Ba2YInSe5 [Cmc21, #36] by r2SCAN -> cell volume V 1094 Å³, number of formula units Z 4, volume per atom 30.39 Å³
TlGa15N16 [Im-3m, #229] by r2SCANh -> cell volume V (Z = 2) 615.0 Å³
V9Ga2Sn [Pmmm, #47] by r2SCAN -> cell volume V (24 atoms) 344.4 Å³
MnRhBi3 [Cmmm, #65] by PBEsol (remark: doubtful: it relaxed to a cell whose proportions differ from the given one's by over 8%) -> cell volume V (20 atoms) 479.6 Å³
luzonite-type In0.75Ga0.25As [P-43m, #215] by r2SCAN -> cell volume V (8 atoms) 215.8 Å³
CoB [P63/mmc] by HSE06 -> cell volume V (4 atoms) 31.35 Å³, volume per atom 7.838 Å³
NbTi3Si4 [Pm] by LDA -> cell volume V (Z = 1) 114.8 Å³
Y2FeAu [P4/mmm, #123] by PET-OMat-S (machine-learned potential) -> cell volume V (Z = 1) 83.70 Å³
AlB2N2P [I-4m2, #119] by PBEsol -> cell volume V (Z = 2) 111.6 Å³, volume per atom 9.299 Å³
Y2ZrAg3 [P-3m1, #164] by N12 -> cell volume V (6 atoms) 132.7 Å³, volume per atom 22.12 Å³
MgEu2Hg2 [P4/mbm, #127] by PBE+U -> cell volume V (10 atoms) 310.7 Å³, volume per atom 31.07 Å³
FeB2 [Pnma] by r2SCAN -> cell volume V 84.96 Å³, number of formula units Z 4, volume per atom 7.080 Å³
Ba2HfPbO6 [P4/mmm, #123] by PET-MAD-S 1.6 (machine-learned potential) -> cell volume V 151.9 Å³, number of formula units Z 1
MoN [P63/mmc] by PBEsol -> cell volume V (8 atoms) 78.47 Å³, volume per atom 9.809 Å³
Ca4Pb6As6O24BrCl [P-3, #147] by HISS -> cell volume V (42 atoms) 646.0 Å³
Fr2ZnF4 [I4/mmm] by r2SCAN -> cell volume V 279.5 Å³, number of atoms in the cell 14
Zr2TaNbGe2 [Immm, #71] by r2SCAN -> cell volume V (12 atoms) 223.6 Å³, volume per atom 18.63 Å³
KNbB2O6 [Cc, #9] by r2SCAN -> cell volume V 531.2 Å³, number of formula units Z 4
LiFeBr2I2 [C2, #5] by r2SCAN -> cell volume V 434.7 Å³, number of formula units Z 2
HfZrS2Te2 [P-3m1] by rVV10 -> cell volume V 161.0 Å³, number of atoms in the cell 6
PtAlSn [F-43m] by LDA -> cell volume V 227.6 Å³, number of atoms in the cell 12
Ir(SO4)2 [C2/m, #12] by r2SCAN+rVV10 -> cell volume V (Z = 2) 281.4 Å³
delafossite cuprous chromite by r2SCAN+U+rVV10 -> cell volume V (hexagonal axes) 129.8 Å³, number of atoms in the cell 12
SnCN2H5I2Br [Pm] by LDA -> cell volume V (12 atoms) 221.9 Å³, volume per atom 18.49 Å³
Zn3Te2S [Cc] by r2SCAN+rVV10 -> cell volume V 598.1 Å³, number of atoms in the cell 24
Zr3TaNb8 [R3m, #160] by r2SCAN+D3(BJ) -> cell volume V (hexagonal axes, Z = 3) 697.3 Å³, volume per atom 19.37 Å³
Sn2SSe3 [Cm] by rVV10 -> cell volume V 628.6 Å³, number of formula units Z 4
Ca2Re8BeB7 [Cm, #8] by r2SCAN -> cell volume V 465.8 Å³, number of formula units Z 2
Fe4GaS8 [F-43m] by PBE (remark: not the ground state) -> cell volume V 874.6 Å³, number of formula units Z 4
ruthenium diselenide [P42/mnm, #136] by vdW-DF2 -> cell volume V (6 atoms) 141.3 Å³, volume per atom 23.56 Å³
RbHf5Zr2N8 [P-6m2, #187] by r2SCAN -> cell volume V (Z = 1) 203.8 Å³
GaAl2PSbAs [P1, #1] by MACE-MPA-0+D3(BJ) (machine-learned potential) -> cell volume V 281.9 Å³, number of formula units Z 2, volume per atom 23.49 Å³